r2SCAN gives KP3O8 [C2/m, No. 12] an average electron effective mass of 0.71 m_e.
PBEsol predicts that Ni2ZrTiO6 [R3, No. 146] has an average electron effective mass of 2.26 m_e.
r²SCAN+U gives MgFe(SeO4)2 [I-4m2, No. 119] an average electron effective mass of 0.45 m_e.
PBEsol gives Rb4BeP2 [R-3m, No. 166] an average electron effective mass of 0.29 m_e.
r2SCAN predicts that BaHfV2O8 [P-3m1, No. 164] has an average electron effective mass of 1.50 m_e.
PBEsol predicts that YSc2In2N5 [I4/mmm, No. 139] has an average electron effective mass of 0.32 m_e.
r2SCAN gives FeSeS [Pmn21, No. 31] an average electron effective mass of 1.60 m_e.
PBEsol predicts that Ta2SnO6 [C2/m, No. 12] ((001)-plane biaxial strain: -1.6%) has an average electron effective mass of 0.90 m_e.